Calculated properties

- CdRb2CsF6 (P-1): r²SCAN magnetic moment 0.10 μB per atom
- FeWNb14 (Cmmm): r²SCAN magnetic moment 0.00 μB per atom
- Al3Tm (Pm-3m): PBEsol+SOC magnetic moment 0.28 μB per atom
- V2CaO5 (Pmmn): GGA-PBEsol (remark: not the ground state) magnetic moment 0.25 μB per atom
- InHg2AgSe4 (Cm): r2SCAN+rVV10 magnetic moment 0.00 μB per atom
- Al4Ba3 (Immm): r²SCAN magnetic moment 0.10 μB per atom
- Y2CeTl3Se6 (C2/m): r2SCAN+rVV10 magnetic moment 0.08 μB per atom
- Pt3CoFe2 (P2/m): r²SCAN magnetic moment 1.62 μB per atom
- PbMg4GeV2O12 (I2_12_12_1): r²SCAN magnetic moment 0.00 μB per atom
- IrScO4 (P2_1/c): r²SCAN magnetic moment 0.00 μB per atom
- Os2La (P6_3/mmc): r²SCAN magnetic moment 0.00 μB per atom
- Co2Ag (P-3m1), (10-10) surface, 4.5 Å film: HSE magnetic moment 1.37 μB per atom
- In2MgSc5 (P4/mmm): r²SCAN magnetic moment 0.00 μB per atom
- CoFeAs4 (P2/m): r²SCAN magnetic moment 0.00 μB per atom
- Cr2YS4 (Imma): r²SCAN magnetic moment 0.00 μB per atom
- IrCrHgO6 (C2): r²SCAN magnetic moment 0.00 μB per atom
- AlLiSi3O8 (P-1): r²SCAN magnetic moment 0.00 μB per atom
- EuY3P4O16 (Cm): r²SCAN magnetic moment 0.00 μB per atom
- Co8H (P-3m1): r²SCAN magnetic moment 1.56 μB per atom
- Na2MnNpCl8 (P2/m): r2SCAN+U+rVV10 magnetic moment 0.67 μB per atom
- MoLiNaF6 (C2/c): r2SCAN+U magnetic moment 0.22 μB per atom
- V2WTaS8 (Pmm2), +2.4% isotropic strain within the (010) plane: r2SCAN+D3(BJ) magnetic moment 0.21 μB per atom
- Ba2NpN3 (Cmme): r²SCAN magnetic moment 0.00 μB per atom
- ZrY2N2S2 (P2/m): r2SCAN+rVV10 magnetic moment 0.00 μB per atom